DFT results

Task: estimate the PET-MAD-S 1.6+D3(BJ) (machine-learned potential) result for Li2CaSiO4 (I-42m).
Answer: unit cell volume (Z = 2) 160.0 Å³ and volume per atom 10.00 Å³

Task: estimate the r2SCAN+rVV10 result for rhombohedral SSb₂SeTe (R3m, no. 160).
Answer: unit cell volume (hexagonal axes) 418.9 Å³ and number of atoms in the cell 15

Task: estimate the PBEsol result for tetragonal H₄K₄NiPt (P4/mmm, no. 123).
Answer: unit cell volume (Z = 1) 194.0 Å³

Q: What does LDA give for cubic CuInPdTi (F4̄3m, no. 216)?
A: The unit cell volume is 238.8 Å³, the number of formula units Z is 4 and the volume per atom is 14.92 Å³.

Task: estimate the r2SCAN result for monoclinic K₆Nb₅O₂₈V₅ (Cm, no. 8).
Answer: unit cell volume 1301 Å³, number of atoms in the cell 88 and volume per atom 14.78 Å³

Task: estimate the r2SCAN result for monoclinic O₆Se₂Tc (P2₁/c, no. 14).
Answer: unit cell volume (18 atoms) 286.0 Å³

Q: What does TM give for hexagonal GaMg₂ (P6₃/mmc, no. 194)?
A: The unit cell volume (Z = 2) is 118.8 Å³ and the volume per atom is 19.79 Å³.

Q: What does PBEsol give for CaO2 (C2/c)?
A: The unit cell volume (Z = 4) is 149.6 Å³.